1. BaLaNi10 (Pmmm): DFT-r2SCAN heat of formation -0.1 eV/atom
2. fcc Pt, absolute temperature 300 K: DFT-r2SCAN median heat-carrier MFP 8.2 nm, v_median of heat-carrying phonons 1.9 km/s, median lifetime of heat-carrying phonons 3.6 ps